We ran r2SCAN+rVV10 on Ba₂NiAlN₃ [P2₁/c] and found that its formation energy is -0.93 eV per atom. When MgHg₂Se₂Te [Imm2] is calculated with SCAN0, the volume is 29.7 Å³ per atom. We ran DD-RSH-CAM on KAgF6 [R-3m] (at 3 GPa) and found that its calculated band gap is 5.94 eV. When C₁₁H₁₇N₅O [P-1] is calculated with r2SCAN+rVV10, the hole mass (along a) is 5.1 m_e.